Computed values

At the r2SCAN+rVV10 level, Br$_{5}$K$_{2}$Pr [Pnma, No. 62] shows an electron mass (along a) of 1.5 m_e, an electron mass (along b) of 3.0 m_e and an electron mass (along c) of 5.7 m_e.

According to r2SCAN, MoNi2Pt6 [C2/m] has a states at Fermi level with spin-orbit coupling of 0.84 per eV per atom.

At the r2SCAN level, Ag$_{3}$MgSr$_{2}$ [Cm, No. 8] shows an energy of formation of -0.23 eV/atom.

At the r2SCAN level, Cs2KNaOI2 [Immm] (-1.2% biaxial strain in the (001) plane) shows a lowest optical phonon at the zone centre (negative if imaginary) of 24.48 cm⁻¹, a mean electronic relative permittivity of 3.009 and a long-wavelength refractive index (mean over directions) of 1.735.

According to r2SCAN, AuFe$_{4}$ [I4/m, No. 87] has a magnetisation of 2.04 T and a spin polarisation at Fermi level of -56 %.

At the r2SCAN+U level, Fe$_{2}$Mn$_{3}$O$_{24}$P$_{6}$V [P1, No. 1] shows a magnetisation of 0.54 T.

At the r2SCAN+U shifted to the HSE06 gap level, Ba$_{2}$O$_{6}$UZr [C2/m, No. 12] shows a calculated onset above band gap of 0.06 eV, an onset of direct absorption at 10 per μm of 5.70 eV, a direct absorption at 589 nm of 0.00 per μm and an efficiency of an ideal solar cell 0.5 μm thick by direct absorption of 12.6 %.

At the TASK level, Cd5HgO6 [C2/m] (remark: doubtful: so small a gap may close between the k-points) shows an onset of strong absorption (10 per μm) of 2.457 eV, a reflectance at 589 nm of 18.75 %, a refractive index at 589 nm of 2.475, an extinction coefficient at 589 nm of 0.331, a refractive index at 193 nm of 1.942 and an extinction coefficient at 193 nm of 0.876.

At the r2SCAN level, NdBi2O4I [P4/mmm] (at 300 K) shows a lattice thermal conductivity (a) of 7.2 W/(m K), a lattice thermal conductivity (b) of 7.2 W/(m K) and a lattice thermal conductivity (c) of 1.5 W/(m K).

According to r2SCAN, Ni$_{3}$PdRh [P$\bar{1}$, No. 2] has an elastic constant (C24) of -22.6 GPa, an elastic constant (C25) of -21.3 GPa, an elastic constant (C26) of -11.0 GPa, an elastic constant (C34) of 10.4 GPa, an elastic constant (C35) of 16.2 GPa and an elastic constant (C36) of -17.6 GPa.

At the HSE06+SOC level, p-type transport in Ba$_{4}$OPSb [I4mm, No. 107] shows a highest power factor over relaxation time (with a coefficient of at least 100 microvolt per K, 600 K) of 8.4 ×10¹⁰ W/(m K² s) and a highest power factor over relaxation time (with a coefficient of at least 100 microvolt per K, 900 K) of 18 ×10¹⁰ W/(m K² s).

At the r2SCAN level, IrO2F [Cc] (at 600 K) shows a median free path (heat carriers) of 26 nm, a median speed (heat carriers) of 3.3 km/s and a median lifetime (heat carriers) of 7.4 ps.

According to r2SCAN, Al and Ge on each other's sites in ZnAl2GeN4 [I-42m] (charge: 0) has an energy to exchange two nearby atoms of 0.50 eV.

According to r2SCAN+rVV10, the (11-21) surface of BaPd3Cu2 [P6/mmm] has a work function of 3.81 eV.

According to PBEsol, Ba3In2Sn3 [Cmcm] has a volume of 34.1 Å³/atom.

According to r2SCAN+SOC, Ni$_{3}$Pt [I4/mmm, No. 139] has a magnetic anisotropy constant of 3.52 MJ/m³, a magnetic anisotropy energy of 0.35 meV per magnetic atom, a magnetic anisotropy field of 13 T, a magnetic hardness parameter of 3.07, a bound on the energy product of 94 kJ/m³ and a spin magnetisation of 0.69 T. Experimentally, Ni0.75Pt0.25 (alloy) has a saturation moment per atom of 0.44 μB.

According to HSE06+SOC, electrons in CaS2O3·6H2O [P-1] has a Seebeck coefficient at 900 K (doping 1e+18 per cm³) of -639 μV/K, a Seebeck coefficient at 900 K (doping 1e+19 per cm³) of -442 μV/K, a Seebeck coefficient at 900 K (doping 1e+20 per cm³) of -250 μV/K and a Seebeck coefficient at 900 K (doping 1e+21 per cm³) of -91 μV/K.

According to r2SCAN, Fe$_{4}$NbRu [F$\bar{4}$3m, No. 216] has a unscreened plasma energy of free electrons of 3.30 eV, a lowest plasmon of 9.69 eV, a sunlight absorbed by an opaque piece of 39 %, a daylight through a 10 nm film of 13 % and a mean interband ε2 from 800 to 2500 nm of 45.

At the r2SCAN level, AlMoV$_{6}$ [Pm$\bar{3}$, No. 200] shows a volume of 13.8 Å³/atom.

At the revTPSS level, Ag$_{2}$LaSn$_{2}$ [I4/mmm, No. 139] shows a density of states within about 0.2 eV of the Fermi level of 0.268 states/eV per atom.

At the r2SCAN with the coupling to phonons level, NiSc$_{2}$Tc$_{3}$ [R$\bar{3}$m, No. 166] (spin-orbit: if heavy) shows a Sommerfeld coefficient γ in r2SCAN, with any correction for spin-orbit coupling of 17.07 mJ/(mol K²).

At the r2SCAN level, LaMg3Zn2 [C2/m] shows a permittivity at 633 nm (ε1) of -8.4 and a permittivity at 633 nm (ε2) of 22.

According to r2SCANh, Ir$_{15}$La$_{16}$O$_{48}$Sm [P$\bar{1}$, No. 2] has a density of 9.75 g/cm³ and an energy above competing phases of 51 meV/atom.

At the r2SCAN+rVV10 level, C$_{18}$H$_{14}$ClNO$_{4}$ [P$\bar{1}$, No. 2] shows an electrons per atom (filled shells, N 2p) of 3.3, a band centre from the valence band top (filled shells, N 2p) of -6.30 eV, an electrons per atom (filled shells, Cl 3p) of 5.2 and a band centre from the valence band top (filled shells, Cl 3p) of -2.64 eV.